Computed values

formula & symmetry & method & remark & result \\
\hline
Na2PtSe2 & Cmc21 & r²SCAN & signs depend on the cell's orientation & piezoelectric stress constant (e$_{15}$) -0.02 C/m²; piezoelectric stress constant (e$_{24}$) -0.04 C/m²; piezoelectric stress constant (e$_{31}$) 0.04 C/m²; piezoelectric stress constant (e$_{32}$) 0.08 C/m²; piezoelectric stress constant (e$_{33}$) 0.14 C/m² \\
melilite-type Na$_2$LiBe$_2$F$_7$ & - & r²SCAN & signs depend on the cell's orientation & piezoelectric stress constant (e$_{14}$) 0.18 C/m²; piezoelectric stress constant (e$_{36}$) -0.10 C/m² \\
Gd3 O24 Y13 & C2, monoclinic & r²SCAN and HSE06 & signs depend on the cell's orientation & piezoelectric stress constant (e$_{34}$) 0.00 C/m²; piezoelectric stress constant (e$_{36}$) 0.00 C/m² \\
Br1 P7 Sr2 & P2$_1$3, cubic & r²SCAN & signs depend on the cell's orientation & piezoelectric stress constant (e$_{14}$) 0.90 C/m² \\
57R-SiC & R3m & r²SCAN & signs depend on the cell's orientation & piezoelectric stress constant (e$_{15}$) 0.03 C/m²; piezoelectric stress constant (e$_{22}$) 0.00 C/m²; piezoelectric stress constant (e$_{31}$) 0.00 C/m²; piezoelectric stress constant (e$_{33}$) 0.03 C/m² \\
AgCrTiS4 & Cm & r²SCAN and PBEsol+U & signs depend on the cell's orientation & piezoelectric stress constant (e$_{31}$) 0.38 C/m²; piezoelectric stress constant (e$_{32}$) 0.34 C/m²; piezoelectric stress constant (e$_{33}$) -0.17 C/m²; piezoelectric stress constant (e$_{35}$) -0.01 C/m² \\
Zn2Si2SbAs3 & C2 & r²SCAN & signs depend on the cell's orientation & piezoelectric stress constant (e$_{34}$) 0.08 C/m²; piezoelectric stress constant (e$_{36}$) 0.03 C/m² \\
CsBeAsO4 & Pna21 & r²SCAN & signs depend on the cell's orientation & piezoelectric stress constant (e$_{15}$) -0.20 C/m²; piezoelectric stress constant (e$_{24}$) -0.17 C/m²; piezoelectric stress constant (e$_{31}$) -0.28 C/m²; piezoelectric stress constant (e$_{32}$) -0.20 C/m²; piezoelectric stress constant (e$_{33}$) 0.19 C/m² \\
ordered Ba$_{0.5}$Sr$_{1.5}$Si & Pmc2$_1$, orthorhombic & r²SCAN & signs depend on the cell's orientation & piezoelectric stress constant (e$_{15}$) 0.27 C/m²; piezoelectric stress constant (e$_{24}$) -0.07 C/m²; piezoelectric stress constant (e$_{31}$) 0.05 C/m²; piezoelectric stress constant (e$_{32}$) -0.20 C/m²; piezoelectric stress constant (e$_{33}$) 0.23 C/m² \\